Crystal, Space group, Functional, Result, observed
YTiBSe, P63mc, PBE, density 5.26 g/cm^3; energy above the lowest-energy combination of other phases 462 meV per atom; cohesive energy (E_coh) 5.43 eV/atom; D(E_F) 0.31 per eV per atom, -
AlTi₂B₂, "Cmmm, #65", r2SCAN, density 4.23 g/cm^3; energy above the lowest-energy combination of other phases 24 meV per atom; cohesive energy (E_coh) 5.89 eV/atom; D(E_F) 0.33 per eV per atom, -
Ag₃TlTe₂, "Ama2, #40", PBE, density 7.78 g/cm^3; cohesive energy (E_coh) 2.51 eV/atom; D(E_F) 0.01 per eV per atom, -
NbPS, Immm, r²SCAN+rVV10, density 5.32 g/cm^3; energy above the lowest-energy combination of other phases 31 meV per atom; cohesive energy (E_coh) 5.46 eV/atom; D(E_F) 0.48 per eV per atom, density 5.29 g/cm³ (powder)
Cs₃SbO₄, "Pmmn, #59", r2SCAN, density 4.75 g/cm^3; energy above the lowest-energy combination of other phases 7 meV per atom; cohesive energy (E_coh) 3.70 eV/atom, -
Ac3NS3, C2/m, r2SCAN, density 6.66 g/cm^3; energy above the lowest-energy combination of other phases 109 meV per atom; cohesive energy (E_coh) 5.64 eV/atom, -
Sc2H, Pn-3m, PBE, density 2.93 g/cm^3; cohesive energy (E_coh) 3.79 eV/atom; D(E_F) 1.27 per eV per atom, -
PbNaAs, "P6₃mc, #186", r2SCAN, density 5.88 g/cm^3; energy above the lowest-energy combination of other phases -43 meV per atom; cohesive energy (E_coh) 2.64 eV/atom, -
Pt₄Gd₃, "R3̄, #148", r2SCAN, density 14.15 g/cm^3; energy above the lowest-energy combination of other phases 6 meV per atom; cohesive energy (E_coh) 6.20 eV/atom; D(E_F) 0.36 per eV per atom, -
UOS (uranium(IV) oxysulfide), "P4/nmm, #129", r2SCAN, density 9.50 g/cm^3; cohesive energy (E_coh) 6.55 eV/atom; D(E_F) 0.289 per eV per atom, density 9.6 g/cm³ (X-ray)
Rb(HF)F·H₂O, "Pc, #7", r²SCAN+rVV10, density 2.96 g/cm^3; energy above the lowest-energy combination of other phases 30 meV per atom; cohesive energy (E_coh) 3.61 eV/atom, -
B2CS, I-42d, r2SCAN, density 3.09 g/cm^3; cohesive energy (E_coh) 5.96 eV/atom, -
NaBH3, C2/m, PBEsol, density 1.29 g/cm^3, -
CsPd2F5, Imma, PBE, density 5.00 g/cm^3; energy above the lowest-energy combination of other phases 0 meV per atom; cohesive energy (E_coh) 3.37 eV/atom, -
Na₂HfO₃ (sodium hafnate), "C2/m, #12", r2SCAN, density 6.17 g/cm^3; cohesive energy (E_coh) 5.69 eV/atom, -
V₂NiS₄, "Fd3̄m, #227", PBEsol, density 4.48 g/cm^3; D(E_F) 0.67 per eV per atom, -
AlIr₄Fe₃, "P3̄m1, #164", r2SCAN, density 14.93 g/cm^3; energy above the lowest-energy combination of other phases -1 meV per atom; D(E_F) 0.24 per eV per atom, -
VCl₂ (vanadous chloride), "Fd3̄m, #227", r²SCAN+U, density 3.00 g/cm^3; energy above the lowest-energy combination of other phases -224 meV per atom, "VCl2 (hexagonal, P-3m1): density 3.09 g/cm³"
HgPbO₂, "R3̄m, #166", r2SCAN, density 8.83 g/cm^3; cohesive energy (E_coh) 2.99 eV/atom, -
SrGeSeS, P21/c, r²SCAN+rVV10, density 4.41 g/cm^3; energy above the lowest-energy combination of other phases 43 meV per atom; cohesive energy (E_coh) 4.30 eV/atom, -
RbEuGdS3, P3m1, PBE, density 4.91 g/cm^3; energy above the lowest-energy combination of other phases 36 meV per atom; cohesive energy (E_coh) 4.53 eV/atom, -
Sr3Co3O8, P-3, r²SCAN+U, density 4.98 g/cm^3, -
GaNaTe₂, "Pna2₁, #33", r²SCAN+rVV10, density 4.61 g/cm^3; cohesive energy (E_coh) 2.97 eV/atom, -
LaSb (lanthanum monoantimonide), "P6₃/mmc, #194", PBE, density 5.95 g/cm^3; energy above the lowest-energy combination of other phases 148 meV per atom; cohesive energy (E_coh) 4.59 eV/atom; D(E_F) 0.11 per eV per atom, "LaSb (Fm-3m): cohesive energy 913 kJ/mol, or 4.73 eV per atom (heats of formation)"